formula; space group; method; result
Fe2NbV3(PO4)6; P1; r²SCAN+U; "electric field gradient (EFG) V_zz at niobium nuclei 3.05 ×10²¹ V/m²; Nb-site field-gradient asymmetry parameter 0.55; modulus of the niobium nuclear quadrupole coupling e²Qq/h 23.6 MHz; highest-frequency Nb NQR line 3.83 MHz"
NaAcH2F6; C2/c; r2SCAN; "electric field gradient (EFG) V_zz at sodium nuclei 1.09 ×10²¹ V/m²; Na-site field-gradient asymmetry parameter 0.94; modulus of the sodium nuclear quadrupole coupling e²Qq/h 2.74 MHz; highest-frequency Na NQR line 1.56 MHz; electric field gradient (EFG) V_zz at actinium nuclei 18.0 ×10²¹ V/m²; Ac-site field-gradient asymmetry parameter 0.77"
intermetallic NbMnSn4; P6_222; r2SCAN; "electric field gradient (EFG) V_zz at niobium nuclei -4.82 ×10²¹ V/m²; Nb-site field-gradient asymmetry parameter 0.63; modulus of the niobium nuclear quadrupole coupling e²Qq/h 37.3 MHz; highest-frequency Nb NQR line 6.02 MHz; electric field gradient (EFG) V_zz at manganese nuclei -6.46 ×10²¹ V/m²; Mn-site field-gradient asymmetry parameter 0.09"
Fr2LiTlBr6 (francium lithium thallium bromide); Fm-3m; r²SCAN+rVV10; "electric field gradient (EFG) V_zz at francium nuclei 0.00 ×10²¹ V/m²; electric field gradient (EFG) V_zz at lithium nuclei 0.00 ×10²¹ V/m²; electric field gradient (EFG) V_zz at thallium nuclei 0.00 ×10²¹ V/m²; electric field gradient (EFG) V_zz at bromine nuclei 31.7 ×10²¹ V/m²; Br-site field-gradient asymmetry parameter 0.00; modulus of the bromine nuclear quadrupole coupling e²Qq/h 237 MHz"
Ag2CdSiSe3S; Cm; r²SCAN+rVV10; "electric field gradient (EFG) V_zz at sulfur nuclei 10.0 ×10²¹ V/m²; S-site field-gradient asymmetry parameter 0.43; modulus of the sulfur nuclear quadrupole coupling e²Qq/h 16.8 MHz; highest-frequency S NQR line 8.67 MHz"
CaFeAuP (calcium iron gold phosphide); P4/nmm; r2SCAN; "electric field gradient (EFG) V_zz at phosphorus nuclei 0.64 ×10²¹ V/m²; P-site field-gradient asymmetry parameter 0.18"
Zr2Ti3Ir; R-3m; r2SCAN; "electric field gradient (EFG) V_zz at zirconium nuclei 6.29 ×10²¹ V/m²; Zr-site field-gradient asymmetry parameter 0.00; modulus of the zirconium nuclear quadrupole coupling e²Qq/h 26.8 MHz; highest-frequency Zr NQR line 8.03 MHz; electric field gradient (EFG) V_zz at titanium nuclei -2.79 ×10²¹ V/m²; Ti-site field-gradient asymmetry parameter 0.43"
Ba3FeUSe6 (barium iron uranium selenide); R-3c; r²SCAN+rVV10; "electric field gradient (EFG) V_zz at selenium nuclei 5.90 ×10²¹ V/m²; Se-site field-gradient asymmetry parameter 0.49"
Ag3Cr3TiS8 (silver chromium titanium sulfide); Cm; r2SCAN; "electric field gradient (EFG) V_zz at titanium nuclei -1.03 ×10²¹ V/m²; Ti-site field-gradient asymmetry parameter 0.83; modulus of the titanium nuclear quadrupole coupling e²Qq/h 6.18 MHz; highest-frequency Ti NQR line 1.23 MHz"
Ba2BiSb (barium bismuth antimonide); Amm2; r²SCAN+rVV10; "electric field gradient (EFG) V_zz at bismuth nuclei 101 ×10²¹ V/m²; Bi-site field-gradient asymmetry parameter 0.00; modulus of the bismuth nuclear quadrupole coupling e²Qq/h 1030 MHz; highest-frequency Bi NQR line 172 MHz; electric field gradient (EFG) V_zz at antimony nuclei 47.1 ×10²¹ V/m²; Sb-site field-gradient asymmetry parameter 0.02"
intermetallic Au6In3Al; P2_1/m; r2SCAN; "electric field gradient (EFG) V_zz at aluminum nuclei -1.11 ×10²¹ V/m²; Al-site field-gradient asymmetry parameter 0.52; modulus of the aluminum nuclear quadrupole coupling e²Qq/h 3.94 MHz; highest-frequency Al NQR line 1.13 MHz"
Rb3Mn2Br5Cl2; I4/mmm; r²SCAN+U+rVV10; "electric field gradient (EFG) V_zz at manganese nuclei -1.74 ×10²¹ V/m²; Mn-site field-gradient asymmetry parameter 0.00; modulus of the manganese nuclear quadrupole coupling e²Qq/h 13.9 MHz; highest-frequency Mn NQR line 4.16 MHz; electric field gradient (EFG) V_zz at chlorine nuclei 5.93 ×10²¹ V/m²; Cl-site field-gradient asymmetry parameter 0.00"
Nb3Si (niobium silicide); I-4; r2SCAN; "electric field gradient (EFG) V_zz at silicon nuclei 2.31 ×10²¹ V/m²; Si-site field-gradient asymmetry parameter 0.27"
AgScW2O8 (silver scandium tungsten oxide); P1; r2SCAN; "electric field gradient (EFG) V_zz at silver nuclei -7.69 ×10²¹ V/m²; Ag-site field-gradient asymmetry parameter 0.55; electric field gradient (EFG) V_zz at scandium nuclei -4.59 ×10²¹ V/m²; Sc-site field-gradient asymmetry parameter 0.97; modulus of the scandium nuclear quadrupole coupling e²Qq/h 24.4 MHz; highest-frequency Sc NQR line 4.71 MHz"
intermetallic Y2Rh3IrGa4; P-4m2; r2SCAN; electric field gradient (EFG) V_zz at yttrium nuclei -0.82 ×10²¹ V/m²
intermetallic Ni4ZnAl5; P4/mmm; r2SCAN; "electric field gradient (EFG) V_zz at zinc nuclei -0.23 ×10²¹ V/m²; Zn-site field-gradient asymmetry parameter 0.00; modulus of the zinc nuclear quadrupole coupling e²Qq/h 0.669 MHz; highest-frequency Zn NQR line 0.201 MHz"